Simulation summary

We ran DFT (r2SCAN) on monoclinic Zr6C3O2N in C2/m and found that its DOS(E_F) is 0.26 per eV per atom.